MACE-MPA-0+D3(BJ) (machine-learned potential) gives Zn2AgCuRb2Se4 (space group C2/m, #12) a unit cell volume (20 atoms) of 526.4 Å³ and a volume per atom of 26.32 Å³. r²SCAN predicts that ordered In0.5Ga1.5AlN2P (space group C2, #5) has a unit cell volume of 348.7 Å³ and a number of atoms in the cell of 24. LDA gives MgCaSrPAs (space group Cmc2_1, #36) a unit cell volume (20 atoms) of 489.5 Å³. PBEsol gives Rh3Co2Ru3 (space group Pmm2, #25) a unit cell volume (Z = 1) of 101.5 Å³. r²SCAN predicts that SnPd4Sb (space group C2/m, #12) has a unit cell volume of 212.8 Å³ and a number of formula units Z of 2. r²SCAN predicts that MoGeAs (space group C2/m, #12) has a unit cell volume of 202.7 Å³ and a number of formula units Z of 4. PBE predicts that elpasolite CuKCs2F6 has a unit cell volume of 762.8 Å³, a number of formula units Z of 4 and a volume per atom of 19.07 Å³. PBEsol+D3(BJ) gives zinc-blende CdTe (space group F-43m) a unit cell volume (8 atoms) of 263.4 Å³. r²SCAN gives CeAsO (space group I4/mmm, #139) a unit cell volume of 236.9 Å³ and a number of atoms in the cell of 12. PET-OMAD-S+D3(BJ) (machine-learned potential) gives 2H-cadmium iodide a unit cell volume (Z = 1) of 96.72 Å³ and a volume per atom of 32.24 Å³. PET-OMat-S (machine-learned potential) predicts that WTiPS (space group P-6m2, #187) has a unit cell volume of 126.2 Å³ and a number of atoms in the cell of 8. r²SCAN+rVV10 predicts that bismuth oxysulfide (Bi2O2S) (space group Pnnm, #58) has a unit cell volume (10 atoms) of 176.0 Å³ and a volume per atom of 17.60 Å³.